Q: What does RPA@r²SCAN give for β-tin Si (space group I41/amd)?
A: The structural energy difference relative to the P6/mmm form is -26.47 meV/atom.